Calculated properties

crystal, space group, system, functional, remark, result
Au(001) on SrO(001) (rock salt structure), -, -, r2SCAN+rVV10, -, equilibrium interfacial distance d0 2.67 Å
Li2BaPu2O7, I4/mmm, -, hybrid DFT (HSE06), -, calculated band gap 2.54 eV
Y2FeNi9, Cmmm, -, DFT (r2SCAN), -, Fe–Ni nearest-neighbor distance 2.40 Å; Ni–Ni nearest-neighbor distance 2.40 Å; Y–Ni nearest-neighbor distance 2.79 Å
"InAs/In₀.₂₅Al₀.₂₅Ga₀.₅Sb heterostructure, (001) orientation, at the in-plane lattice constant of Al₀.₆₂₅Ga₀.₃₇₅Sb", -, -, HSE06+SOC, -, CBO (second layer − the first layer) 1.058 eV; VBO (first layer − the second layer) -0.498 eV; calculated bandgap of the first layer 0.209 eV; calculated bandgap of the second layer 0.770 eV
Mg₄PdAgAu₂, "R3̄m, No. 166", -, DFT (r2SCAN), -, Pd 4d PDOS at EF (states/eV/Pd atom) 0.12; Ag 4d PDOS at EF (states/eV/Ag atom) 0.022; Au 5d PDOS at EF (states/eV/Au atom) 0.039
Ca2TaNbN4, P2/m, -, hybrid DFT (HSE06), -, calculated band gap 0.00 eV
Sr₅P₈, "C2/m, No. 12", -, "derived from HSE06, and from the study of doping limits (r2SCAN, against HSE06's band edges)", -, energy difference between the n-type and p-type doping limits 1.97 eV
Ag₂HgSiSe₂S₂, "C2, No. 5", n-type conduction, r2SCAN+SOC, "The undoped crystal's own electrons and holes change the coefficient by 10 μV/K or more up to 10¹⁸ per cm³ at 900 K, and the second set's often at heavier doping and lower temperature too. Those values hang on the gap, and on giving electrons and holes the same relaxation time. r2SCAN usually makes a gap too narrow. HSE06 gives these bands a gap of 1.25 eV", Seebeck coefficient S at T = 600 K and doping concentration 1e+18 cm⁻³ -362 μV/K; Seebeck coefficient S at T = 600 K and doping concentration 1e+19 cm⁻³ -181 μV/K; Seebeck coefficient S at T = 600 K and doping concentration 1e+20 cm⁻³ -71 μV/K
Rb₂Co₂PaO₆, "Cm, No. 8", -, r2SCAN+U, -, magnetization M 0.09 Bohr magnetons per atom
KAgSe, P4/nmm, -, HSE06+SOC, -, thermoelectric power of the undoped crystal at 900 K with density-of-states scattering -750 μV/K
LiSrBiS3, P21/m, -, DFT (r2SCAN), -, me* 0.44 m_0
copper(I) tetrathiophosphate (Cu₃PS₄), "I4̄2m, No. 121", n-type conduction, HSE06+SOC, -, Seebeck coefficient S at T = 600 K and doping concentration 1e+18 cm⁻³ -607 μV/K; Seebeck coefficient S at T = 600 K and doping concentration 1e+19 cm⁻³ -410 μV/K; Seebeck coefficient S at T = 600 K and doping concentration 1e+20 cm⁻³ -223 μV/K; Seebeck coefficient S at T = 600 K and doping concentration 1e+21 cm⁻³ -100 μV/K
ordered Sn₀.₅Ge₀.₅O, "Pc, No. 7", "biaxial ε∥ = -0.5%, (010) plane", DD-RSH-CAM, -, threshold energy for strong absorption (10 per micrometer) 3.924 eV; power reflection coefficient at 589 nm 17.63 %; 589 nm refractive index 2.448; Im(ñ) at 589 nm 0.000; 193 nm refractive index 1.721; Im(ñ) at 193 nm 1.225
SiO₂(100) (P4₁2₁2) on a cubic GaAs(110) substrate, -, -, r2SCAN+rVV10, -, shortest film–substrate distance 1.83 Å
SrNi₂Pt₃, "P6/mmm, No. 191", -, DFT (r2SCAN), -, ε′(633 nm) -11; imaginary part of the dielectric function at 633 nm 26
In₂BiTe, "R3̄m, No. 166", -, DFT (PBEsol), -, V/N 29.4 A^3/atom